DFT results

Y9Zn2Ga in Cmmm, #65; HSE06 hybrid DFT; cell volume: 689.1 Å³; number of formula units Z: 2
La8PdGe5 in I-4; r2SCAN meta-GGA; conventional cell volume (28 atoms): 819.8 Å³
ZrCuGa in F-43m, #216; r2SCAN+rVV10; cell volume (12 atoms): 209.3 Å³
Lu2Ti2O7 in C2/m; r2SCAN+SOC; unit cell volume: 311.6 Å³; number of atoms in the cell: 22